Task: estimate the r²SCAN+U result for Cr2TiV2O10 [No. 14] (temperature: 300) (remark: without scattering by spins).
Answer: lattice thermal conductivity in its best direction at 300 K by the Boltzmann equation in r2SCAN+U 14.87 W/(m K), mean lattice thermal conductivity with one isotope of each element at 300 K by the Boltzmann equation in r2SCAN+U 12.46 W/(m K), lattice thermal conductivity along a at 300 K by the Boltzmann equation in r2SCAN+U 14.87 W/(m K), lattice thermal conductivity along b at 300 K by the Boltzmann equation in r2SCAN+U 13.98 W/(m K) and lattice thermal conductivity along c at 300 K by the Boltzmann equation in r2SCAN+U 8.54 W/(m K)

Task: estimate the r²SCAN+U result for copper(I) borate (Cu3BO3) [No. 167] (temperature: 300).
Answer: lattice thermal conductivity in its best direction at 300 K by the Boltzmann equation in r2SCAN+U 3.54 W/(m K), mean lattice thermal conductivity with one isotope of each element at 300 K by the Boltzmann equation in r2SCAN+U 2.83 W/(m K), share of the heat-carrying phonons' scattering that is by four-phonon collisions at 300 K by the Boltzmann equation in r2SCAN+U 32.0 %, free path beyond which half of the heat is carried at 300 K by the Boltzmann equation in r2SCAN+U 2.6 nm, lattice thermal conductivity along a at 300 K by the Boltzmann equation in r2SCAN+U 3.54 W/(m K) and lattice thermal conductivity along b at 300 K by the Boltzmann equation in r2SCAN+U 3.54 W/(m K)